Computed values

## NiPt3Te4 (nickel platinum telluride) (space group Fmmm)
SevenNet-l3i5 (machine-learned potential) results
unit cell volume: 834.9 Å³
number of formula units Z: 4

## CuMgFeRuO6 (space group P1)
r2SCAN results
unit cell volume: 102.9 Å³
number of formula units Z: 1

## Ti8C5 (titanium carbide) (space group R-3m)
GFN1-xTB (tight binding) results
unit cell volume (hexagonal axes): 462.1 Å³
number of atoms in the cell: 39
volume per atom: 11.85 Å³

## Sc3InN4 (scandium indium nitride) (space group P4/mmm)
PET-OMat-S (machine-learned potential) results
volume of the conventional unit cell: 95.42 Å³
number of atoms in the cell: 8

## CdZn3O4 (cadmium zinc oxide) (space group P3m1)
PBEsol results
volume of the unit cell: 102.0 Å³
number of atoms in the cell: 8

## SrRh4Si3 (strontium rhodium silicide) (space group P4/mmm)
r2SCAN results
unit-cell volume: 132.9 Å³
number of formula units Z: 1

## LaScSi (lanthanum scandium silicide) (space group I4/mmm)
r2SCAN results
unit-cell volume (12 atoms): 308.4 Å³
volume per atom: 25.70 Å³

## zinc-blende cadmium monoxide
WC results
unit-cell volume: 128.8 Å³
number of formula units Z: 4

## YPo (space group Fm-3m)
PET-MAD-S 1.6 (machine-learned potential) results
unit cell volume: 253.4 Å³
number of formula units Z: 4

## KVI4 (potassium vanadium iodide) (space group P-1)
r²SCAN+U+rVV10 results
volume of the unit cell (6 atoms): 227.8 Å³
volume per atom: 37.96 Å³

## In-Pt-Pd compound InPtPd2 (space group P4/mmm)
r2SCAN results
unit cell volume: 64.16 Å³
number of formula units Z: 1

## GeS2 (space group P42/nmc)
PET-OMAD-S+D3(BJ) (machine-learned potential) results
cell volume V: 122.8 Å³
number of atoms in the cell: 6

## Pt-Ir-Cu compound Pt2IrCu3 (space group P4/mmm)
MACE-MPA-0 (machine-learned potential) results
unit cell volume (Z = 1): 81.81 Å³

## vanadium(IV) selenide (space group Pbca)
r2SCAN results
volume of the conventional unit cell (24 atoms): 465.9 Å³
volume per atom: 19.41 Å³

## MgCdSe2 (magnesium cadmium selenide) (space group P-4m2)
r²SCAN+rVV10 results
unit-cell volume: 108.7 Å³
number of formula units Z: 1

## IrTeCl (space group P-3m1)
r²SCAN+rVV10 results
cell volume V (Z = 2): 141.5 Å³

## BaVSbO6 (space group P312)
r²SCAN+D3(BJ) results
unit-cell volume (Z = 1): 132.2 Å³

## iridium (space group I4/mmm)
SCAN results
cell volume V (2 atoms): 28.19 Å³
volume per atom: 14.10 Å³

## Cs2ZnGeCl6 (space group Fm-3m)
PET-OMAD-S (machine-learned potential) results
unit cell volume (40 atoms): 1052 Å³
volume per atom: 26.30 Å³

## LuGdO3 (lutetium gadolinium oxide) (space group P3m1)
MACE-MPA-0 (machine-learned potential) results
cell volume V: 67.73 Å³
number of atoms in the cell: 5

## KBrF2 (space group C2/m)
HISS results
unit cell volume: 193.0 Å³
number of atoms in the cell: 8
volume per atom: 24.12 Å³

## Cu2MnTe3 (copper manganese telluride) (space group Pmmn)
r2SCAN results
unit cell volume (Z = 2): 306.7 Å³

## Si2Sb2TeSe5 (space group P1)
rVV10 results
unit cell volume: 282.9 Å³
number of formula units Z: 1

## Ag3PSe4 (space group I-42m)
PET-OMAD-S (machine-learned potential) results
unit cell volume: 387.4 Å³
number of formula units Z: 2

## GeTe3 (space group P21/c)
HSEsol results
unit cell volume (16 atoms): 550.4 Å³

## Mg6ZnFeO8 (magnesium zinc iron oxide) (space group Cmmm)
r²SCAN+U results
cell volume V (32 atoms): 303.7 Å³

## half-Heusler TiIrAs
LDA results
volume of the unit cell: 198.3 Å³
number of formula units Z: 4

## LaScRu2O6 (lanthanum scandium ruthenium oxide) (space group R3)
MACE-MPA-0 (machine-learned potential) results
unit cell volume (hexagonal axes, 30 atoms): 376.6 Å³

## ZrSnTe4 (zirconium tin telluride) (space group Cmc21)
r²SCAN+rVV10 results
conventional cell volume (24 atoms): 767.8 Å³

## Sr3Bi2 (space group P-3m1)
PET-MAD-S 1.6 (machine-learned potential) results
conventional cell volume (Z = 1): 205.8 Å³
volume per atom: 41.16 Å³

## Cd4ZnS5 (cadmium zinc sulfide) (space group I-4m2)
HSE06 results
unit cell volume: 486.0 Å³
number of atoms in the cell: 20
volume per atom: 24.30 Å³

## AuAlS2 (gold aluminum sulfide) (space group C2)
PET-OMAD-S (machine-learned potential) results
cell volume: 346.3 Å³
number of atoms in the cell: 16